DFT (r2SCAN) predicts that SrMgGe in Pnma (at 300 K) has a phonon thermal conductivity along the a axis of 3.2 W m-1 K-1, a LTC along the b-axis of 3.7 W m-1 K-1 and a lattice part of the thermal conductivity along c of 2.6 W m-1 K-1.

DFT (r2SCAN) gives Ba2PtRhSn4 in Amm2 a shear modulus G of 24.2 GPa, an elastic modulus of 63.8 GPa, a Poisson ratio (ν) of 0.32, a density of 8.00 g/cc, a bulk modulus under hydrostatic loading of 56.8 GPa and a universal elastic anisotropy (A_U) of 1.2.

rMS-RPBEl predicts that Ir3VY2 in R-3m (remark: doubtful: it includes the strain energy of another functional's geometry) has a formation energy per atom of -0.80 eV atom⁻¹.

DFT (r2SCAN) predicts that AlPu2Rh3 in R-3m has a density of states at the Fermi energy of 0.64 per eV per atom.

DFT (r2SCAN) gives the Ni5Te2Ti(001) surface in I4/mmm (no spin) a vacuum work function of 4.20 eV.

DD-r2SCANH predicts that AlGeTe3 in P-31m has a calculated min. direct gap of 1.914 eV.

DFT (r2SCAN) predicts that Sc3Ge2S in Immm has an absorptive part ε_2 of the interband dielectric function averaged from 800 to 2500 nm of 18.

hybrid DFT (HSE06) predicts that Al3AsN2 in Cmc21 (+2.25% biaxial strain in the (001) plane, other dimensions held) has a calculated E_gap of 2.55 eV.